Sc6Pd2Si [P-62m, no. 189] | r²SCAN | average volume per atom 20.5 Å³ per atom
LiRuO2 [Pnnm, no. 58] | r²SCAN | CIELAB lightness 73 | a* value 4 | b* coordinate in CIELAB colour space 8 | CIELAB chroma C* 9
beta-MoGe2, (001) slab, Ge termination above Mo | r²SCAN | mean in-plane tensile surface stress 1.5 N/m
C26H22Br2N2O4 [P-1, no. 2] | r2SCAN+rVV10 | ΔE(VB1–VB2) 0.24 eV
HgZnSe2 [Pmn21, no. 31] | r2SCAN+rVV10 | B/G 3.01 | longitudinal sound velocity 3.50 km/s | transverse sound velocity 1.68 km/s | vm 1.89 km/s | ΘD 191 K | minimum lattice thermal conductivity 0.44 W/m-K
Li2UBr6 [C2/m] | PBEsol | shortest nearest-neighbor distance 2.671 Å
KBH4 [P42/nmc], K vacancy, in equilibrium with the phases into which the crystal would decompose | r2SCAN with HSE06 band edges | formation energy (EF = Eg/2) 3.38 eV
Nb3Ni2Pt3 [Immm, no. 71] | r²SCAN | formation energy from the elements -0.51 eV atom⁻¹